PtAuGa4 (P4/mmm)
functional: r²SCAN
first-neighbor distance r(Pt–Ga): 2.56 Å
first-neighbor distance r(Au–Ga): 2.64 Å